According to r2SCAN+U, CaMnF4 in C2/c has a Bader partial charge averaged over Ca sites of 1.70 e, a Bader partial charge averaged over Mn sites of 1.65 e and a Bader partial charge averaged over F sites of -0.84 e.

At the r2SCAN+rVV10 level, the F4̄3m ZnS (110)/P3̄m1 Ge₂Sb₂Te₅ (0001) interface shows a work of separation of 0.27 J/m², a shortest distance across the interface of 3.43 Å and an interface dipole potential step ΔV of 0.27 eV.

According to r2SCAN+U, Pb₂CeCrO₆ in P2₁/c, monoclinic has a Bader partial charge averaged over Pb sites of 1.38 e, a Bader partial charge averaged over Ce sites of 2.35 e, a Bader partial charge averaged over Cr sites of 2.10 e and a Bader partial charge averaged over O sites of -1.20 e.

According to r2SCAN+rVV10, Hf₃Te₂ in I4/mmm, tetragonal (spin polarization neglected) has an average volume per atom of 25 Å^3/atom.

According to HSE, RbRa₂AtO₆ in R3̄, rhombohedral has a theoretical minimum direct band gap of 3.33 eV, a theoretical band gap including spin-orbit coupling of 2.98 eV and a theoretical minimum direct band gap with spin-orbit coupling of 3.38 eV.

At the r²SCAN level, Pd8AuAs2 in C2/m shows a partial DOS of Pd 4d states at E_F per eV and Pd atom of 0.31, a partial DOS of Au 5d states at E_F per eV and Au atom of 0.18, a partial DOS of As 4s states at E_F per eV and As atom of 0.076 and a partial DOS of As 4p states at E_F per eV and As atom of 0.47.

At the r²SCAN level, RuRh₂ in I4/mmm, tetragonal shows a colour parameter L* of 92, a CIELAB a* (+ red, − green) of -1, a CIELAB b* (+ yellow, − blue) of 2 and a chroma (C*_ab) of 3.

At the r²SCAN level, MnFe₃S₄ in P4̄3m, cubic shows a hull distance of 98 meV per atom, a cohesive energy E_c of 4.22 eV atom⁻¹ and a mass density of 3.66 g/cm³.

According to r2SCAN+U+rVV10, LiIn₂VCl₅ in Cmc2₁, orthorhombic has a m_e* of 0.57 m_0.

At the r2SCAN+D3(BJ) level, TiSn₂Se₆ in C2/m, monoclinic (under uniaxial strain of -3.6% in the [010] direction) shows a distance from Se to its farthest first-shell neighbor of 2.751 Å and an average lateral strain of 1.085 %.

According to r²SCAN, Ca₂Ni₃CuAs₄ in P4̄m2, tetragonal has a V_zz at the Ca nucleus of 0.63 ×10²¹ V/m², a Ca quadrupolar asymmetry parameter η_Q of 0.44, an unsigned quadrupole coupling constant (QCC) of Ca of 0.626 MHz, a frequency of the uppermost Ca NQR line of 0.131 MHz, a V_zz at the Cu nucleus of 0.30 ×10²¹ V/m² and a Cu quadrupolar asymmetry parameter η_Q of 0.00.

According to r²SCAN, HfRh2IrB in P4/mmm has a B quadrupolar asymmetry parameter η_Q of 0.00.